{"formula": "tetragonal zirconium cobalt germanide ZrCoGe", "sg": "No. 129", "xc": "r²SCAN", "interband ε2 (0.5 eV)": 29, "interband ε2 (0.75 eV)": 34, "interband ε2 (1 eV)": 29, "interband ε2 (1.25 eV)": 24, "interband ε2 (1.5 eV)": 22, "interband ε2 (2 eV)": 18}